{"formula": "Ag2GaBS4", "sg": "I-4", "case": "(110) surface, ending in S over AgB, from the bulk band edges", "xc": "HSE06 hybrid DFT", "surface electron affinity (EA) [eV]": 3.62}
{"formula": "La2CuSbS5", "sg": "Ima2", "case": "(100) surface, ending in half a plane of S over LaSbS, from the bulk band edges", "xc": "r2SCAN meta-GGA", "surface electron affinity (EA) [eV]": 3.90}